Compound, Space group, System, Theory, Remark, Defect formation energy at mid-gap [eV]
aluminum orthotantalate (AlTaO₄), "I4₁md, No. 109", "Ti substitutional on Ta (Ti_Ta), growth conditions most conducive to defect formation", r2SCAN with HSE06 band edges, further charges may be stable, 0.16
lithium orthogermanate (Li₄GeO₄), "Cmcm, No. 63", "Li self-interstitial (Liᵢ), growth conditions most conducive to defect formation", r2SCAN with HSE06 band edges, -, 0.55